{"compound": "GeSiON2", "space_group": "P21", "system": "temperature: 300 K", "method": "DFT-r2SCAN", "κ_L along a [W/mK]": 41, "lattice thermal conductivity along the b axis [W/mK]": 54, "lattice thermal conductivity along [001] [W/mK]": 39}
{"compound": "CoSi(BO3)2", "space_group": "R-3", "system": "temperature: 300 K", "method": "r2SCAN+U", "lattice thermal conductivity [W/mK]": 21, "κ_L (isotopically pure) [W/mK]": 21, "lattice thermal conductivity at a grain size of 100 nm [W/mK]": 13, "lattice thermal diffusivity (D_lat) [mm²/s]": 7.3, "heat capacity at constant volume (C_v) [MJ/(m³ K)]": 2.85, "heat-capacity-weighted relative anharmonic linewidth (% of phonon frequency)": 0.79}